Calculated properties

Task: estimate the r2SCAN+rVV10 result for NaBiZnTe3 in P21/m, No. 11.
Answer: mean atomic volume 32.0 Å3/atom

Q: What does r2SCAN with HSE06 band edges give for a silicon substitutional on aluminum in CuMg2AlSe4 in I-42m, No. 121 (remark: further charges may be stable)?
A: The transition level (+/-) above Ev is 2.20 eV and the transition level (+/-) below Ec is 0.52 eV.

Q: What does r2SCAN shifted to the HSE06 gap give for BaSnF4 in Cmcm?
A: The threshold energy for direct absorption of 1 per micrometer is 4.50 eV, the theoretical absorption threshold measured from the band-gap energy is 0.22 eV, the threshold energy for direct absorption of 10 per micrometer is 4.51 eV, the direct absorption coefficient at 589 nm is 0.00 per μm and the photovoltaic efficiency limit of a 0.5 μm film from direct optical transitions is 0.0 %.

Q: What does r2SCAN give for Hf2Pt2InBi in I-42d, No. 122 (at a temperature of 300 K)?
A: The phonon frequency at 50% of cumulative κ_lat (grain size 100 nm) is 64 cm^-1 and the phonon frequency at 90% of cumulative κ_lat (grain size 100 nm) is 116 cm^-1.

Q: What does r2SCAN give for In6P3AsSb2 in P3m1, No. 156 (uniaxially strained by -1% along [1-100])?
A: The lowest optical phonon frequency at Γ (imaginary shown as negative) is 26.07 cm^-1.

Q: What does MGGAC give for AuSbO2 in C2/m?
A: The hole conductivity effective mass (directional harmonic mean) is 2.574 m0.

Q: What does r2SCAN+rVV10 with HSE06 band edges give for a sodium monovacancy in C2H8NNaO6P2 in P-1, No. 2 (remark: further charges may be stable)?
A: The zero-phonon line (ZPL) for electron capture at q = 0 is 5.20 eV, the relaxation energy for electron capture in charge state 0 is 1.87 eV, the average phonon energy for electron capture in charge state 0 is 106 meV, the lower bound to the Huang-Rhys S factor for electron capture at a centre in charge state 0 is 17.7, the classical CC-diagram barrier to nonradiative electron trapping by a defect of charge 0 is 1.48 eV and the luminescence peak if a centre of charge 0 captures an electron radiatively is 3.33 eV.

Task: estimate the r2SCAN+U result for SrFeRhO6 in P312.
Answer: Sr-site Vzz -3.66 ×10²¹ V/m², EFG asymmetry parameter η at the Sr site 0.00, Sr quadrupolar coupling constant CQ (absolute value) 27.0 MHz, highest Sr NQR frequency 4.50 MHz, Fe-site Vzz 2.15 ×10²¹ V/m² and EFG asymmetry parameter η at the Fe site 0.00

Task: estimate the r2SCAN result for La4CoSn in F-43m, No. 216.
Answer: theoretical Eg 0.00 eV

Q: What does r2SCAN give for YSc2Rh in Immm?
A: The mean atomic volume is 22.5 Å3/atom.

Q: What does r2SCAN with HSE06's shift give for a-(HfO2)0.64(SrO)0.36 (remark: a learned potential made the glass)?
A: The theoretical optical band gap Eg from the Tauc plot is 5.466 eV and the RI at 633 nm is 1.938.

Task: estimate the MACE-MPA-0 (machine-learned potential) result for Mn4C2PSe in P-6m2.
Answer: B0 89 GPa

Q: What does r2SCAN give for the (100) surface of Bi2OF4 in C2/c?
A: The surface energy σ is 0.33 J m-2.

Task: estimate the r2SCAN+rVV10 result for palladium(001) on Sr-terminated orthorhombic perovskite-type strontium hafnate (101) (remark: this method failed a lab check: a work of adhesion's change between two substrates).
Answer: reversible work per unit area to separate the interface into two free surfaces 1.30 J m-2, work of adhesion Wad (at most 2γ_metal) 1.30 J m-2 and Young's contact angle 112 °

Q: What does PBEsol+DMFT give for Mn2IrN in P-6m2, No. 187?
A: The maximum long-time d-shell magnetic moment in the paramagnetic phase is 0.660 μB and the maximum instantaneous local moment of a d shell is 2.143 μB.

Task: estimate the G0W0@r2SCAN result for Ta2WMo2O14 in Pmn21, No. 31.
Answer: theoretical G₀W₀ quasiparticle band gap 3.27 eV

Task: estimate the HSE06 result for La3TiO6 in Cmc21.
Answer: optical permittivity ε_opt 4.21, RI 2.05, birefringence δ 0.075, below-gap reflectance 0.119 and electronic part of the polarisability (αel) 19.9 Å³ per formula unit

Task: estimate the r2SCAN+rVV10 result for CuMnIn2Te4 in I-42m, No. 121.
Answer: mean Cu Bader volume 17.4 Å³, mean Mn Bader volume 17.6 Å³, mean In Bader volume 26.6 Å³ and mean Te Bader volume 42.0 Å³

Task: estimate the r2SCAN result for V2Rh2Pd in P4/mbm.
Answer: E_form -0.30 eV/atom

Task: estimate the PBEsol result for CuAu-I ordered InGaAs2 in P-4m2 (+3% uniaxial strain along [001], other dimensions held).
Answer: lowest optical phonon frequency at Γ (imaginary shown as negative) 60.23 cm^-1

Task: estimate the HSE06 result for BaCaSn in Pnma, No. 62.
Answer: theoretical minimum vertical gap between the valence and conduction bands 0.69 eV

Experiment gives Ge (Fd-3m) a longitudinal speed of sound of 5.41 km/s, a transverse speed of sound of 3.1 km/s (293 K) and a Debye temperature of 360 K (diamond type).
Task: estimate the r2SCAN result for diamond-cubic Ge.
Answer: bulk-to-shear modulus ratio 1.29, longitudinal speed of sound 5.24 km/s, vt 3.23 km/s, average sound velocity 3.57 km/s, θD 374 K and minimum lattice contribution to the thermal conductivity 0.81 W/m·K

Task: estimate the PBEsol result for a vanadium substitutional on magnesium in NiAs-type MgTe (1-in-36 replacement).
Answer: cell spin magnetic moment 3 μB and largest local spin magnetic moment μ_spin 2.640 μB

Q: What does r2SCAN+rVV10 give for Mg2GeBi in R3m, No. 160?
A: The interband ε2 at 3 eV is 21 and the interband ε2 at 5 eV is 6.5.

Task: estimate the r2SCAN+rVV10 shifted to the HSE06 gap result for Ag2SnSe3 in Fdd2.
Answer: theoretical absorption threshold measured from the band-gap energy 0.49 eV, threshold energy for direct absorption of 10 per micrometer 2.06 eV, direct absorption coefficient at 589 nm 12 per μm and photovoltaic efficiency limit of a 0.5 μm film from direct optical transitions 18.6 %

Task: estimate the TM result for In6Sb3Te2Se in C2/m, No. 12 (cell parameters taken from Y6Sb3Te2Se).
Answer: DOS near EF (about ±0.4 eV) 0.360 states/eV per atom

Task: estimate the r2SCAN result for Ca2Rh4InSb3 in P-4m2, No. 115.
Answer: E_form -0.73 eV/atom

Q: What does r2SCAN give for CaMg2Co in Cmcm, No. 63 (cell parameters taken from CaMg2Ir)?
A: The DOS near EF (about ±0.2 eV) is 0.692 states/eV per atom.

Q: What does r2SCAN+U give for MgScMoO4 in Imma, No. 74 (at a temperature of 300 K)?
A: The median mean free path of heat carriers is 210 nm, the median vg of heat-carrying phonons is 3.7 km/s and the median phonon lifetime (heat-carrying modes) is 46 ps.

Task: estimate the PBEsol result for Cd4HgS4Te in Imm2, No. 44 (+2% biaxial strain parallel to (001), zero out-of-plane strain).
Answer: lowest optical phonon frequency at Γ (imaginary shown as negative) 29.70 cm^-1

Q: What does r2SCAN give for Sc2RhIn8 in P4/mmm, No. 123?
A: The absorption cross section per particle volume (C_abs/V) for a small sphere immersed in water, 400 to 700 nm is 13 μm²/μm³ and the absorption cross section per particle volume (C_abs/V) for a small sphere immersed in water, 700 to 1350 nm is 3.8 μm²/μm³.

Task: estimate the r2SCAN result for Sc2CoNiAl4 in Amm2, No. 38.
Answer: optical reflectivity R at 450 nm 53 %, optical reflectivity R at 550 nm 54 %, optical reflectivity R at 633 nm 55 % and optical reflectivity R at 650 nm 55 %